Computed values

Q: What does DFT (r2SCAN) give for CrEu2H6 in Fm-3m?
A: The Eu magnetic moment is 6.71 μB and the Cr magnetic moment is -1.50 μB.